Simulation summary

Crystal  Space group  Theory  Result
Cu2Pt  Immm, no. 71  PBE  unit cell volume 79.59 Å³; number of atoms in the cell 6
GaInO3 II  -  PBEsol  unit cell volume (Z = 2) 115.8 Å³
stannic oxide (SnO2)  P6222, no. 180  PET-MAD-S 1.6+D3(BJ) (machine-learned potential)  unit cell volume 201.3 Å³; number of formula units Z 3; volume per atom 22.37 Å³
AlB2-type yttrium diboride  P6/mmm, no. 191  LDA  unit cell volume 34.68 Å³; number of formula units Z 1; volume per atom 11.56 Å³